Calculated properties

formula & symmetry & system & theory & result \\
\hline
Fe3Al2 intermetallic & Fdd2, No. 43 & -2.4% biaxial strain in the (010) plane & PBEsol+DMFT & electronic heat capacity coefficient γ 48.035 mJ/(mol K²) \\
SrAuGa2Ge (strontium gold gallium germanide) & Imm2, No. 44 & - & DFT-r2SCAN & energy above hull 25 meV/atom; cohesive energy 3.48 eV/atom; states at Fermi level 0.32 per eV per atom; unenhanced Sommerfeld coefficient 3.75 mJ/(mol K²); density 7.70 g/cm³; formation energy with spin-orbit coupling -0.542 eV/atom \\